First-principles data

formula, space group, method, remark, result
SrCaO4, #13, DFT-HSE06, -, cell volume 167.0 Å³; number of atoms in the cell 12
W2Ti2S7Se, #8, GFN1-xTB (tight binding), -, cell volume V 408.5 Å³; number of formula units Z 2; volume per atom 17.02 Å³
EuH2P2O7, #15, DFT-r2SCAN, -, unit cell volume 631.2 Å³; number of atoms in the cell 48
Sc2CoGe6, #38, DFT-r2SCAN, -, volume of the unit cell 315.7 Å³; number of formula units Z 2
NaLaNiH6, #156, DFT-r2SCAN, -, volume of the conventional unit cell (Z = 1) 88.02 Å³; volume per atom 9.780 Å³
W2Ni2OsSi, #63, DFT-r2SCAN, -, unit cell volume 309.6 Å³; number of formula units Z 4; volume per atom 12.90 Å³
WP, #187, DFT-PBEsol, -, cell volume V 28.50 Å³; number of atoms in the cell 2
C16H12Br2N2, Cc, r2SCAN+rVV10, -, unit cell volume (128 atoms) 1384 Å³
Sn2La3BiPb2O12, #146, DFT-PBEsol, -, unit-cell volume (hexagonal axes) 947.4 Å³; number of formula units Z 3
Ba2FeNbO6, #123, PET-OMat-S (machine-learned potential), not the ground state, cell volume V (10 atoms) 139.8 Å³
Zr4CN3, #221, DFT-PBE, -, unit cell volume 98.20 Å³; number of atoms in the cell 8
ReGa3, #136, SevenNet-l3i5 (machine-learned potential), -, unit cell volume 304.7 Å³; number of formula units Z 4
ZrAuZn4, #119, DFT-r2SCAN, -, conventional cell volume (Z = 2) 190.7 Å³
YBiO2Cl2, #129, r2SCAN+D4, -, volume of the conventional unit cell 212.6 Å³; number of atoms in the cell 12
Mg2La4HgSn, #47, DFT (LDA), -, unit cell volume 231.3 Å³; number of formula units Z 1
HfTa2SnSe8, #10, r2SCAN+D3(BJ), -, unit cell volume 295.6 Å³; number of formula units Z 1
Sr2Au3Al, #25, DFT-HSE06, -, volume of the conventional unit cell (6 atoms) 155.1 Å³
Ca3Ge, #11, DFT-r2SCAN, -, cell volume 267.4 Å³; number of formula units Z 2; volume per atom 33.42 Å³
Ca2RhAl, R3m, DFT-r2SCAN, -, "volume of the unit cell (hexagonal axes, Z = 3) 346.0 Å³"
Na2TlNbSe4, #42, r2SCAN+rVV10, -, unit cell volume 863.7 Å³; number of atoms in the cell 32
TiMoN2, #194, DFT-r2SCAN, -, volume of the unit cell 77.84 Å³; number of formula units Z 2; volume per atom 9.730 Å³
NaCl-type SnS, -, DFT-PBEsol, -, volume of the unit cell (Z = 4) 189.5 Å³; volume per atom 23.69 Å³
LiFeSb2O7, #20, r2SCAN+U, -, conventional cell volume (Z = 4) 457.2 Å³
NaInI4, #14, r2SCAN+rVV10, -, cell volume V (24 atoms) 983.0 Å³